Calculated properties

[r²SCAN] LuMgPd2 in R-3m, rhombohedral: unit cell volume (hexagonal axes) = 434.2 Å³, number of formula units Z = 6
[GGA-PBEsol] Al8C3Si3 in C2/m: unit cell volume (28 atoms) = 434.3 Å³